Compound  Space group  System  Functional  Remark  Result
CuLaBaSe3  Cmcm  holes in the valence band  r2SCAN + SOC  -  Seebeck coefficient α for a doping density of 1e+18/cm³ at 600 K 650 uV/K; Seebeck coefficient α for a doping density of 1e+19/cm³ at 600 K 452 uV/K; Seebeck coefficient α for a doping density of 1e+20/cm³ at 600 K 264 uV/K; Seebeck coefficient α for a doping density of 1e+21/cm³ at 600 K 117 uV/K
ordered Ga0.25Al0.75P  P-43m  holes in the valence band  HSE06 + SOC  -  Seebeck coefficient α for a doping density of 1e+18/cm³ at 600 K 669 uV/K; Seebeck coefficient α for a doping density of 1e+19/cm³ at 600 K 471 uV/K; Seebeck coefficient α for a doping density of 1e+20/cm³ at 600 K 277 uV/K; Seebeck coefficient α for a doping density of 1e+21/cm³ at 600 K 107 uV/K
IrAgS2  P2_1/m  holes in the valence band  HSE06 + SOC  -  Seebeck coefficient α for a doping density of 1e+18/cm³ at 600 K 708 uV/K; Seebeck coefficient α for a doping density of 1e+19/cm³ at 600 K 510 uV/K; Seebeck coefficient α for a doping density of 1e+20/cm³ at 600 K 312 uV/K; Seebeck coefficient α for a doping density of 1e+21/cm³ at 600 K 123 uV/K
CdHg2S3  Cmc2_1  electrons in the conduction band  r2SCAN + SOC  The undoped crystal's own electrons and holes change the coefficient by 10 μV/K or more up to 10¹⁸ per cm³ at 900 K, and the second set's often at heavier doping and lower temperature too. Those values hang on the gap, and on giving electrons and holes the same relaxation time. r2SCAN usually makes a gap too narrow. HSE06 gives these bands a gap of 1.02 eV  Seebeck coefficient α for a doping density of 1e+18/cm³ at 600 K -248 uV/K; Seebeck coefficient α for a doping density of 1e+19/cm³ at 600 K -105 uV/K
Cr2Sr6Li2ON8  P-1  electrons in the conduction band  HSE06 + SOC  -  Seebeck coefficient α for a doping density of 1e+18/cm³ at 600 K -702 uV/K; Seebeck coefficient α for a doping density of 1e+19/cm³ at 600 K -504 uV/K; Seebeck coefficient α for a doping density of 1e+20/cm³ at 600 K -309 uV/K; Seebeck coefficient α for a doping density of 1e+21/cm³ at 600 K -137 uV/K
diphosphorus pentoxide  Fdd2  electrons in the conduction band  r2SCAN + SOC  -  Seebeck coefficient α for a doping density of 1e+18/cm³ at 600 K -506 uV/K; Seebeck coefficient α for a doping density of 1e+19/cm³ at 600 K -310 uV/K; Seebeck coefficient α for a doping density of 1e+20/cm³ at 600 K -134 uV/K
Ba2BiTaO6  R-3  holes  HSE06 + SOC  -  Seebeck coefficient α for a doping density of 1e+18/cm³ at 600 K 591 uV/K; Seebeck coefficient α for a doping density of 1e+19/cm³ at 600 K 394 uV/K; Seebeck coefficient α for a doping density of 1e+20/cm³ at 600 K 208 uV/K; Seebeck coefficient α for a doping density of 1e+21/cm³ at 600 K 78 uV/K
V2CaSr2O8  R-3m  electrons in the conduction band  HSE06 + SOC  -  Seebeck coefficient α for a doping density of 1e+18/cm³ at 600 K -752 uV/K; Seebeck coefficient α for a doping density of 1e+19/cm³ at 600 K -554 uV/K; Seebeck coefficient α for a doping density of 1e+20/cm³ at 600 K -356 uV/K; Seebeck coefficient α for a doping density of 1e+21/cm³ at 600 K -163 uV/K